First-principles data

| Crystal | Space group | Method | Conventional cell volume [Å³] | Number of formula units Z | Volume per atom [Å³] |
|---|---|---|---|---|---|
| iron gallium boride (Fe2GaB2) | P2/m | HSE06 | 46.17 | 1 | 9.234 |